{"compound": "Cu2HgGeTe2Se2", "space_group": "Fmm2", "method": "r2SCAN+rVV10", "volume per atom [Å3/atom]": 25.5}
{"compound": "BaCu2SnGe", "space_group": "I4mm, no. 107", "method": "MACE-MPA-0 (machine-learned potential)", "volume per atom [Å3/atom]": 22.5}
{"compound": "Sc3NiIn", "space_group": "P6_3/mmc, no. 194", "method": "DFT-r2SCAN", "reflection dip wavelength λ_dip [nm]": 500, "reflectivity at the dip [%]": 48}
{"compound": "wurtzite-derived magnesium germanium nitride", "system": "Ge self-interstitial (Ge_i)", "method": "r2SCAN with HSE06 band edges", "ε(2+/0) − E_v [eV]": 2.90, "E_c − ε(2+/0) [eV]": 1.24}
{"compound": "monoclinic hafnium oxide", "system": "N–N defect pair (N_i–N_i)", "method": "DFT-r2SCAN", "remark": "N_i–N_i(+6) may not be converged; N_i can rearrange into a lower defect", "binding energy E_b (N_i^3+ + N_i^3+ → (N_i-N_i)^6+, positive = bound) [eV]": -1.19}
{"compound": "La6Bi2Sb3Te", "space_group": "C2/m, no. 12", "method": "r2SCAN+rVV10", "stiffness coefficient c46 [GPa]": -9.3}
{"compound": "La4CuSn8", "space_group": "Pmm2, no. 25", "method": "DFT-r2SCAN", "formation energy [eV/atom]": -0.68}
{"compound": "Mn2CoNi9", "space_group": "P4/mmm, no. 123", "method": "DFT-r2SCAN", "first-neighbor distance r(Co–Ni) [Å]": 2.45, "nearest-neighbour Ni–Ni distance [Å]": 2.45, "first-neighbor distance r(Mn–Ni) [Å]": 2.50}